PBE run on YGa3Al2N6 (P3m1) finished: volume of the unit cell (Z = 1) = 148.4 Å³
r2SCAN+U run on CsCr3O8 (P-3m1) finished: cell volume V = 205.0 Å³, number of atoms in the cell = 12
HSE06 run on Ba3Lu2O7 (I4/mmm) finished: volume of the unit cell (Z = 2) = 404.9 Å³
r2SCAN+rVV10 run on K2Sr2Pt (R-3m) finished: volume of the unit cell (hexagonal axes) = 758.1 Å³, number of formula units Z = 3
SevenNet-l3i5 (machine-learned potential) run on Sn2BiTaO6 (Fm-3m) finished: unit-cell volume (40 atoms) = 624.3 Å³
r2SCAN run on Cu2HgSnS4 (I-42m) finished: unit cell volume = 341.3 Å³, number of atoms in the cell = 16
r2SCAN+rVV10 run on KCrSnSe4 (Pm) finished: volume of the unit cell (Z = 1) = 193.3 Å³, volume per atom = 27.61 Å³
PET-OMAD-S (machine-learned potential) run on AuAgIn (R3m) finished: volume of the conventional unit cell (hexagonal axes, Z = 3) = 168.7 Å³
PBEsol run on Sc2Nb2O7 (C2/m) finished: volume of the conventional unit cell (22 atoms) = 298.2 Å³
r2SCAN run on Ba2Mg4Zn3Al (P-4m2) finished: unit cell volume (Z = 1) = 266.6 Å³
HSE06 run on Ti2Ir2RhPt3 (Fmmm) finished: unit cell volume (32 atoms) = 459.4 Å³
r2SCAN run on Li2PbO2 (P21/m) finished: unit-cell volume = 275.2 Å³, number of formula units Z = 4, volume per atom = 13.76 Å³
PBEsol run on SrAsP2 (Cm) finished: conventional cell volume = 357.3 Å³, number of formula units Z = 4
r2SCAN run on Li2AlO2F (P-3m1) finished: unit cell volume (6 atoms) = 47.53 Å³, volume per atom = 7.922 Å³
r2SCAN+D4 run on AgBiSbTe4 (R3m) finished: cell volume (hexagonal axes) = 642.0 Å³, number of atoms in the cell = 21
optB88-vdW run on Mo2S3Se (P3m1) finished: conventional cell volume = 113.8 Å³, number of formula units Z = 1
r2SCAN run on Sr3Mg4Ag4 (Immm) finished: conventional cell volume = 581.7 Å³, number of formula units Z = 2, volume per atom = 26.44 Å³
r2SCAN run on CoPt3 (I4/mmm) finished: unit cell volume = 115.7 Å³, number of formula units Z = 2
PBEsol run on Cu3Sn (P63/mmc) finished: volume of the unit cell = 111.3 Å³, number of atoms in the cell = 8
r2SCAN+rVV10 run on Rb2Tl2Se2S (C2/m) finished: cell volume = 479.8 Å³, number of formula units Z = 2
SG4 run on TaMoSi3C5 (R3m) finished: volume of the unit cell (hexagonal axes, Z = 3) = 344.0 Å³, volume per atom = 11.47 Å³
r2SCAN run on Y2AuGe (Amm2) finished: unit-cell volume (8 atoms) = 190.0 Å³, volume per atom = 23.75 Å³
r2SCAN run on U2NiGe2 (C2/m) finished: cell volume V (20 atoms) = 373.6 Å³
PBEsol run on Mg3PtAg2 (P4/mmm) finished: unit-cell volume (Z = 1) = 101.3 Å³
PBEsol run on Zr2TaNb2N5 (R3m) finished: cell volume (hexagonal axes) = 329.3 Å³, number of formula units Z = 3
PET-MAD-S 1.6 (machine-learned potential) run on W7Ir (Pm-3) finished: volume of the conventional unit cell (8 atoms) = 126.7 Å³, volume per atom = 15.84 Å³
r2SCAN run on CrP (P-6m2) finished: cell volume = 24.18 Å³, number of atoms in the cell = 2, volume per atom = 12.09 Å³
r2SCAN run on NbC7 (P-43m) finished: cell volume (Z = 1) = 63.12 Å³, volume per atom = 7.890 Å³
r2SCAN run on AgZn2Al3 (Cmc21) finished: unit cell volume = 406.1 Å³, number of formula units Z = 4, volume per atom = 16.92 Å³
r2SCAN+rVV10 run on rock-salt PbTe (Fm-3m) finished: cell volume = 273.5 Å³, number of formula units Z = 4
MACE-MPA-0+D3(BJ) (machine-learned potential) run on LiH2N (P42/ncm) finished: conventional cell volume = 117.9 Å³, number of formula units Z = 4
r2SCAN+D4 run on N3S4Br (P21/m) finished: cell volume V (Z = 2) = 345.1 Å³, volume per atom = 21.57 Å³